Simulation summary

| formula | space group | system | theory | D(E) averaged from about 0.4 eV below to about 0.4 eV above E_F [states/eV per atom] |
|---|---|---|---|---|
| RhBa4O6 | I4/mmm | neutral O-site vacancy (next to 6 Ba), 33-atom host supercell | AM05 | 0.360 |